{"compound": "C22H16CuN10O6", "space_group": "P-1, no. 2", "method": "hybrid DFT (HSE06)", "computed lowest direct bandgap [eV]": 3.07}
{"compound": "CuPd2F6", "space_group": "C2/c, no. 15", "method": "hybrid DFT (HSE06)", "computed lowest direct bandgap [eV]": 2.92}
{"compound": "Mg6ZrO8", "space_group": "Fm-3m, no. 225", "method": "DFT (r2SCAN)", "computed lowest direct bandgap [eV]": 5.39}
{"compound": "C9H12O5", "space_group": "P-1, no. 2", "method": "r²SCAN+rVV10", "computed lowest direct bandgap [eV]": 4.87}
{"compound": "AuClF2", "space_group": "Pnna, no. 52", "method": "hybrid DFT (HSE06)", "computed lowest direct bandgap [eV]": 3.40, "computed E_g^SOC [eV]": 3.41, "computed direct band gap with SOC [eV]": 3.41}
{"compound": "Hf2ON2", "space_group": "P1, no. 1", "method": "hybrid DFT (HSE06)", "computed lowest direct bandgap [eV]": 3.21, "computed E_g^SOC [eV]": 3.21, "computed direct band gap with SOC [eV]": 3.21}
{"compound": "Na2ZrBr6", "space_group": "R-3, no. 148", "method": "r²SCAN+rVV10", "computed lowest direct bandgap [eV]": 3.15}
{"compound": "SrCoWO6", "space_group": "C2", "method": "hybrid DFT (HSE06)", "computed lowest direct bandgap [eV]": 3.17, "computed E_g^SOC [eV]": 3.03}
{"compound": "MoTeSe", "space_group": "P63mc, no. 186", "method": "hybrid DFT (HSE06)", "computed lowest direct bandgap [eV]": 1.63}
{"compound": "AlMo3O6", "space_group": "R-3, no. 148", "method": "r²SCAN+U", "computed lowest direct bandgap [eV]": 3.22}
{"compound": "CsRbSn2Bi2", "space_group": "P3m1", "method": "hybrid DFT (HSE06)", "computed lowest direct bandgap [eV]": 0.30, "computed E_g^SOC [eV]": 0.14, "computed direct band gap with SOC [eV]": 0.20}
{"compound": "Sn6SiO8", "space_group": "P63mc, no. 186", "method": "GW (G₀W₀@r²SCAN)", "computed lowest direct bandgap [eV]": 3.24, "spectral weight of the quasiparticle peak at the VBM": 0.78, "quasiparticle weight at the conduction band minimum": 0.80, "computed E_g^SOC [eV]": 3.19, "computed direct band gap with SOC [eV]": 3.23}
{"compound": "BaY2ZnO5", "space_group": "Pnma, no. 62", "method": "hybrid DFT (HSE06)", "computed lowest direct bandgap [eV]": 4.71}
{"compound": "RbK3Cu12Se8", "space_group": "R-3m", "method": "hybrid DFT (HSE06)", "computed lowest direct bandgap [eV]": 2.03}
{"compound": "SrCa3IrO6", "space_group": "C2, no. 5", "method": "hybrid DFT (HSE06)", "computed lowest direct bandgap [eV]": 1.58}
{"compound": "BeSe", "space_group": "P4/nmm", "method": "hybrid DFT (HSE06)", "computed lowest direct bandgap [eV]": 3.50, "computed E_g^SOC [eV]": 3.34, "computed direct band gap with SOC [eV]": 3.34, "experiment": "BeSe (adamantine, F-43m): band gap = 4.3 eV (300 K); BeSe (zincblende, F-43m): smallest direct gap = 5.5 eV (direct gap at zone centre)"}
{"compound": "TlFeTiS3", "space_group": "P-1", "method": "hybrid DFT (HSE06)", "computed lowest direct bandgap [eV]": 1.12, "computed E_g^SOC [eV]": 1.12}
{"compound": "Rb3CeNp2S6", "space_group": "C2/m, no. 12", "method": "hybrid DFT (HSE06)", "computed lowest direct bandgap [eV]": 1.82}
{"compound": "GeF2", "space_group": "Pnma", "method": "GW (G₀W₀@r²SCAN)", "computed lowest direct bandgap [eV]": 7.21, "spectral weight of the quasiparticle peak at the VBM": 0.81, "quasiparticle weight at the conduction band minimum": 0.83, "computed E_g^SOC [eV]": 6.94, "computed direct band gap with SOC [eV]": 7.21}
{"compound": "LiCd2(SeO3)2(OH)", "space_group": "P21/c", "method": "hybrid DFT (HSE06)", "computed lowest direct bandgap [eV]": 5.15, "computed E_g^SOC [eV]": 5.12}
{"compound": "BiMgCdAlTe2", "space_group": "P3m1, no. 156", "method": "hybrid DFT (HSE06)", "computed lowest direct bandgap [eV]": 1.02}
{"compound": "MnGa2I8", "space_group": "C2/m, no. 12", "method": "hybrid DFT (HSE06)", "computed lowest direct bandgap [eV]": 2.80, "computed E_g^SOC [eV]": 2.47}
{"compound": "CaCu3Pt4O12", "space_group": "Im-3, no. 204", "method": "hybrid DFT (HSE06)", "computed lowest direct bandgap [eV]": 2.01, "computed E_g^SOC [eV]": 2.03}
{"compound": "Mn2Mo3O8", "space_group": "P63mc, no. 186", "method": "r²SCAN0", "computed lowest direct bandgap [eV]": 3.70}